Simulation summary

Compound & Space group & Case & Theory & Remark & Result \\
\hline
RhIn3 & Pnma & at 4 GPa & r²SCAN & - & density 9.287 g/cm³; mean distance to the nearest neighbour 2.709 Å; shortest distance from Rh to another atom 2.700 Å \\
Li4Ca2LaTe2 & P4/nmm & no spin & r²SCAN & - & density 3.22 g/cm³; cohesive energy 2.91 eV/atom; states at Fermi level 0.445 per eV per atom \\
GaP$_3$N$_6$ & #4 & - & r2SCAN+rVV10 & - & density 3.79 g/cm³; cohesive energy 4.77 eV/atom \\
BiAsO$_3$ & #14 & - & r²SCAN & - & density 6.84 g/cm³ \\
a-Si$_{0.61}$Al$_{0.34}$Sc$_{0.05}$O$_{1.14}$N$_{0.443}$ & - & - & a learned potential & - & density 2.736 g/cm³; number density 80.321 atoms/nm³; mean coordination of the cations 4.154 \\
V$_3$Cr$_2$GaSn$_2$ & #87 & - & r²SCAN & - & density 7.15 g/cm³; energy above competing phases 93 meV/atom; cohesive energy 3.84 eV/atom; states at Fermi level 0.57 per eV per atom \\
a-Si$_{0.65}$Mg$_{0.35}$O$_{1.262}$N$_{0.259}$ & - & - & r2SCAN+rVV10 & a learned potential made the glass & density 2.805 g/cm³; Young's modulus 115.357 GPa; mean coordination of the cations 4.245; mean bond length 1.808 Å; formation energy -2.629 eV/atom \\
KGdS$_4$ & #125 & - & r²SCAN & - & density 3.81 g/cm³; energy above competing phases 14 meV/atom; cohesive energy 4.20 eV/atom \\